tetragonal Co₂Ir₃ (I4/mmm) | DFT-r2SCAN (remark: doubtful: two programs disagree under PBEsol; another spin order may be lower) | net moment 4.54 μB/formula unit